Sr3CrN4 (Pbca)
functional: derived from HSE06, and from the study of doping limits (r²SCAN, against HSE06's band edges)
width of the Fermi-level window between the doping limits: 2.55 eV